| crystal | space group | method | result |
|---|---|---|---|
| CuAg7 | Fm-3m | GFN1-xTB (tight binding) | unit cell volume (Z = 4) 587.7 Å³ |
| PbAl7 | P4/mmm | PET-OMat-S (machine-learned potential) | unit cell volume (8 atoms) 151.0 Å³; volume per atom 18.88 Å³ |
| ZrRu3Ge2Si2 | Pm | PBEsol | cell volume (Z = 1) 116.8 Å³ |
| Ta2WMo2 | C2/m | EAM (force field) | unit cell volume (10 atoms) 165.1 Å³; volume per atom 16.51 Å³ |